When Zn2Ni4CoSi8 [C2/m] (spin-orbit: if heavy) is calculated with isotropic Eliashberg theory in r2SCAN, the Tc (iso. Eliashberg, r2SCAN, incl. any SOC correction) is 0.5 K.